Calculated properties

AlCo₂Y₆ (space group Immm) was studied in r²SCAN, where its paramagnetic Curie–Weiss temperature equals 477 K.
Within r²SCAN, Li2AgIrCl8 (space group P-1) is found to have a paramagnetic Curie–Weiss temperature of 30 K.
AuMnAgO₄ (space group Imma) was studied in r2SCAN+U, where its paramagnetic Curie–Weiss temperature equals -52 K.
NbP₂S₆ (space group P1) was studied in r2SCAN+rVV10, where its paramagnetic Curie–Weiss temperature equals 11 K.